r²SCAN predicts that WCa3O6 [R-3] has a modulus of rigidity (G) of 52.7 GPa, a Young's modulus of 138 GPa, a Poisson's ratio (μ) of 0.31, a theoretical density of 4.79 g/cm3, a bulk modulus of elasticity of 118 GPa and an AU of 0.25.

r²SCAN+U predicts that Cr2BeO4 [Pnma] has a magnetic moment per atom of 0.0 μ_B/atom.

r²SCAN+U predicts that AmPuBa2O6 [Immm] has a Pu-projected spin moment magnitude from a calculation with spin-orbit coupling of 3.33 μ_B, an Am-projected spin moment magnitude from a calculation with spin-orbit coupling of 4.40 μ_B and a net spin magnetic moment including spin–orbit interaction of 8.69 μB per formula unit.

r²SCAN predicts that Sn-119 Moessbauer spectrometry of Sn4La3Sr3 [Amm2] has a ⟨δ⟩ relative to CaSnO3 or SnO2 of 1.89 mm/s.

r²SCAN+rVV10 predicts that stannite ZnCu2GeTe4 (without spin polarization) has an E_form of -0.2 eV per atom.

GGA-PBEsol predicts that HgAs2O6 [P-31m] (remark: doubtful) has a mean κ_lat (T = 300 K) of 7.449 W/(m K), a phonon thermal conductivity along the c-axis at 300 K of 3.584 W/(m K) and an isotropic average of the lattice thermal conductivity tensor at 300 K in the absence of isotopic disorder of 7.476 W/(m K).

r²SCAN gives NiDyGe3 [Cmmm] an average interband dielectric loss factor ε″ over the 800–2500 nm band of 25.

HSE06 + spin-orbit coupling predicts that conduction electrons in Sr2BaAsN [P4/mmm] has a Seebeck coefficient at 600 K and a carrier concentration of 1e+18 cm⁻³ of -417 μV K⁻¹, a Seebeck coefficient at 600 K and a carrier concentration of 1e+19 cm⁻³ of -248 μV K⁻¹ and a Seebeck coefficient at 600 K and a carrier concentration of 1e+20 cm⁻³ of -112 μV K⁻¹.

LDA predicts that Pb7S5Se2 [R-3m] has a calculated bandgap energy of 0.3 eV.

r²SCAN gives Sc2La2Si2N [I4/mmm] a stiffness coefficient c11 of 184 GPa, a stiffness coefficient c12 of 60.1 GPa, a stiffness coefficient c13 of 34.1 GPa, a stiffness coefficient c33 of 146 GPa, a stiffness coefficient c44 of 42.1 GPa and a stiffness coefficient c66 of 92.1 GPa.

r²SCAN gives GaAuPdSc [F-43m] a Fermi-level density of states g(EF) in the presence of SOC of 0.44 per eV per atom.

r²SCAN predicts that CuPt5La6 [P-1] has a ρλ along the worst axis of 24.2 ×10⁻¹⁶ Ω m².

r²SCAN+rVV10 predicts that La4Si4I3 [C2/m] has a ρλ along the worst axis of 882 ×10⁻¹⁶ Ω m².

r²SCAN gives TaRu7 [P-6m2] an a-axis thermal pressure coefficient at 300 K of 5.7 MPa/K, a b-axis thermal pressure coefficient at 300 K of 5.7 MPa/K and a c-axis thermal pressure coefficient at 300 K of 7.2 MPa/K.

r²SCAN predicts that amorphous HfO2–TiO2–Al2O3–Sc2O3 (56 mol% HfO2, 29.7 mol% TiO2, 10.3 mol% Al2O3, 4 mol% Sc2O3) (remark: a learned potential made the glass) has a static k value of 19.796.

r²SCAN with HSE06's shift gives amorphous Ge19Se81 (at.%) (remark: a learned potential made the glass; this method failed a lab check: Tauc gap, between like materials) a calculated Tauc gap energy ET of 1.736 eV.

r²SCAN gives Fe4Re [Fmmm] an E_form of 0.0 eV per atom.

r²SCAN predicts that the (001) surface plane of alpha-PbO2-type GeO2 [Pbcn] (O-terminated, with Ge beneath, from the bulk band edges) has a surface electron affinity χ of 5.3 eV.

r²SCAN with HSE06 band edges gives the V(Si) defect in Ti2La2SiO9 [C2/m] (optimal growth conditions for forming the defect) a defect formation energy of the +3 charge state for EF at the valence band edge of 0.30 eV, a defect formation energy of the +2 charge state for EF at the valence band edge of 1.24 eV, a defect formation energy of the +1 charge state for EF at the valence band edge of 2.61 eV, a defect formation energy of the 0 charge state for EF at the valence band edge of 4.24 eV and a defect formation energy of the -1 charge state for EF at the valence band edge of 6.19 eV.

r²SCAN predicts that Pd7Zr [I4/mmm] has a CIELAB lightness L* of 84, a redness (a*) of -3, a CIELAB b* of 7 and a C* of 7.

GGA-PBEsol gives HgAl3GaSb4Te [Pm] an E_form of -0.1 eV per atom.

r²SCAN+rVV10 gives the (110) surface plane of TaTe4 [P4/ncc] (terminated by 2 Te, with Te beneath) a γ_surf of 0.3 J m⁻².

LDA predicts that BiIn2Se2S2 [Imma] has a calculated bandgap energy of 0.0 eV.

r²SCAN with hybrid band edges gives the GaN/Sr0.7Ga0.3O1.15 interface (remark: a learned potential made the glass) a hole tunneling barrier of 0.296 eV.

r²SCAN+rVV10 with HSE06 band edges predicts that the Sn(Bi) defect in rhombohedral BiI3 has a number of singly occupied orbitals in the +1 charge state of 0.00, a number of singly occupied orbitals in the 0 charge state of 1 and a number of singly occupied orbitals in the -1 charge state of 0.00.

r²SCAN predicts that CaSr2Ba3O6 [C2/m] (at 300 kelvin) has a lattice contribution to the thermal conductivity along a within one grain of size 100 nm of 1.8 W/(m K), a grain-interior phonon thermal conductivity parallel to b at 100 nm grain size of 1.7 W/(m K) and an intragrain lattice thermal conductivity along c for a grain size of 100 nm of 1.8 W/(m K).

PET-OMat-S (machine-learned potential) gives Bi6In3CaSr2 [C2/m] (strained +3% in shear between [001] and [010]) a minimum optical phonon frequency ω_min at the Γ point (imaginary modes negative) of 18.06 1/cm.

r²SCAN gives Ba2Nb6O21Te2 [C2/m] a me* of 1.20 m₀.

DD-RSH-CAM gives the H(i) defect in WYN3 [P2_1/m] a (+1/0) donor level above the valence band of 2.74 eV and a (+1/0) donor level below the conduction band of 0.03 eV.

r²SCAN+rVV10 with HSE06 band edges predicts that HfSeS on HfSSe (remark: this method failed a lab check: barrier for holes) has a valence band offset Ev(HfSSe) − Ev(HfSeS) of -0.064 eV.

r²SCAN predicts that NiCaSi [P2_1/c] has a bare Drude plasma energy of 2.57 eV, a lowest unscreened intraband plasma energy over electric-field directions of 2.00 eV, an energy of the lowest-lying plasmon of 14.11 eV, a plasmonic quality factor −ε1/ε2 at 633 nm of 0.07, a percentage of solar radiation absorbed by an opaque slab of 45 % and a VLT (10 nm film) of 30 %.

r²SCAN predicts that La6CN2F3 [C2/m] has an electronic DOS at the Fermi energy of 0.36 per eV per atom.